O5V2 (Pnma, no. 62)
functional: r2SCAN+rVV10
cell volume: 346.6 Å³
number of formula units Z: 4

O4SiTi (I-4m2, no. 119)
functional: rigid-ion Morse (force field)
unit cell volume: 122.1 Å³
number of atoms in the cell: 12

HfMg3Rh8 (P3m1, no. 156)
functional: MACE-MPA-0 (machine-learned potential)
volume of the unit cell: 193.3 Å³
number of formula units Z: 1

Ca3Ge4Re4 (I-43m, no. 217)
functional: GGA-PBEsol
unit-cell volume (Z = 2): 455.8 Å³

EuNd2Mn11B4 (P6/mmm)
functional: PBE+U
unit cell volume (Z = 1): 245.5 Å³
volume per atom: 13.64 Å³

Co3Hf6NiSi6 (Cm, no. 8)
functional: SevenNet-l3i5 (machine-learned potential)
volume of the unit cell: 487.4 Å³
number of formula units Z: 2

I4Rb2Se (I4/mmm, no. 139)
functional: SevenNet-0 (machine-learned potential)
unit cell volume: 689.5 Å³
number of formula units Z: 2

Al2LiY (Cmcm, no. 63)
functional: GGA-PBE
volume of the conventional unit cell (16 atoms): 319.0 Å³

CMoNTi (P3m1, no. 156)
functional: r²SCAN
volume of the conventional unit cell (Z = 1): 41.21 Å³

Cu7Rh (P4/mmm, no. 123)
functional: N12
unit cell volume: 95.22 Å³
number of atoms in the cell: 8
volume per atom: 11.90 Å³

SiY3 (Pnma, no. 62)
functional: r²SCAN
conventional cell volume: 449.1 Å³
number of formula units Z: 4

Rh2SnPb3 (Pn-3m)
functional: GGA-PBEsol
conventional cell volume (12 atoms): 276.2 Å³
volume per atom: 23.02 Å³

Sm2Zn6Ge3 (P-62m)
functional: GGA-PBE
cell volume V: 205.6 Å³
number of atoms in the cell: 11
volume per atom: 18.69 Å³

In3PbSc4 (Im-3m, no. 229)
functional: r²SCAN
cell volume V: 368.0 Å³
number of formula units Z: 2
volume per atom: 23.00 Å³

CaCrO6Sr2 (P2_1/c, no. 14)
functional: r2SCAN+U
volume of the conventional unit cell (Z = 2): 259.4 Å³

PdTa2Te5Se (Cm)
functional: rVV10
cell volume V (Z = 2): 499.9 Å³

Ti3AlC (Pm-3m)
functional: SCAN+rVV10
unit-cell volume: 71.98 Å³
number of atoms in the cell: 5

Al4As2InSb3 (Cm, no. 8)
functional: GGA-PBEsol
unit-cell volume: 548.9 Å³
number of atoms in the cell: 20

GaAl3O6 (Pna21)
functional: r²SCAN
cell volume V: 368.4 Å³
number of formula units Z: 4

Br6CeCs2Li elpasolite
functional: r2SCAN+U
cell volume V (40 atoms): 1434 Å³

Cu3Ga3Se2Te4 (C2, no. 5)
functional: r2SCAN+rVV10
cell volume V: 1202 Å³
number of formula units Z: 4
volume per atom: 25.05 Å³

NbO8W3 (R3m, no. 160)
functional: rVV10
unit cell volume (hexagonal axes): 428.7 Å³
number of formula units Z: 3

BaBiInS5Sr (Cmc2_1, no. 36)
functional: r²SCAN
conventional cell volume (36 atoms): 957.5 Å³

C11b CuHf2
functional: AM05
cell volume: 107.3 Å³
number of atoms in the cell: 6

NaAg3Ge2S6 (P1)
functional: r²SCAN
cell volume V (Z = 1): 274.4 Å³

Ba4Mn3O10 (Cmce, no. 64)
functional: r2SCAN+U
volume of the unit cell (Z = 4): 955.4 Å³

HfSe2 (P42/nmc)
functional: GGA-PBE
volume of the unit cell (6 atoms): 143.3 Å³

InCu2 (P6/mmm)
functional: GGA-PBEsol
conventional cell volume (Z = 1): 43.93 Å³

YAuSi (P63mc)
functional: r²SCAN
unit-cell volume (6 atoms): 123.9 Å³
volume per atom: 20.65 Å³

AlInO3 (R32, no. 155)
functional: r²SCAN
unit cell volume (hexagonal axes): 316.2 Å³
number of formula units Z: 6

Hf2Mg3N6Zr (C2/m, no. 12)
functional: r²SCAN
cell volume (Z = 2): 269.5 Å³
volume per atom: 11.23 Å³

Al4SSe2Te (P3m1, no. 156)
functional: PBEsol+D3(BJ)
cell volume (8 atoms): 191.9 Å³
volume per atom: 23.99 Å³